First-principles data

r²SCAN predicts that AuRb3O [#194] has a r2SCAN gap without the coupling of 1.21 eV.